Na in C2/m | GGA-PBEsol | conventional cell volume: 218.2 Å³ | number of atoms in the cell: 6 | volume per atom: 36.37 Å³
In2GaP3 in P3m1 | GGA-PBEsol | conventional cell volume (6 atoms): 141.6 Å³
W2RuNi2Si4 in P3m1 | GGA-PBEsol | conventional cell volume: 131.2 Å³ | number of atoms in the cell: 9
Pt4S7Te in R3m | PET-MAD-S 1.6 (machine-learned potential) | conventional cell volume (hexagonal axes, 36 atoms): 777.7 Å³
RuNi4Si5 in Cmmm | GGA-PBEsol | conventional cell volume (Z = 2): 226.8 Å³ | volume per atom: 11.34 Å³
Cs2AgCuF6 in I4/mmm | r²SCAN | conventional cell volume (20 atoms): 326.4 Å³
FePd3Pt in Cm | EAM (force field) | conventional cell volume (10 atoms): 139.7 Å³
V4Co3Ru in Im-3m | r2SCAN+rVV10 | conventional cell volume (Z = 2): 197.2 Å³
SrGa2P2 in R-3m | PET-MAD-S 1.6 (machine-learned potential) | conventional cell volume (hexagonal axes, 15 atoms): 335.3 Å³
TaNiAl2 in Fm-3m | GGA-PBE | conventional cell volume: 236.0 Å³ | number of formula units Z: 4
HfTiO4 in P21 | MACE-MPA-0 (machine-learned potential) | conventional cell volume (12 atoms): 129.7 Å³
ScAlO3 in R3 | GGA-PBEsol | conventional cell volume (hexagonal axes): 310.2 Å³ | number of atoms in the cell: 30
ScHfV2P2 in I4mm | OFR2 | conventional cell volume: 179.1 Å³ | number of atoms in the cell: 12 | volume per atom: 14.92 Å³
NbV2Mo3 in C2/m | HSE | conventional cell volume (Z = 2): 179.2 Å³
Ni8Sn2Sb in Immm | r²SCAN | conventional cell volume: 294.4 Å³ | number of atoms in the cell: 22
Ti6CON in P42nm | GGA-PBEsol | conventional cell volume: 220.3 Å³ | number of atoms in the cell: 18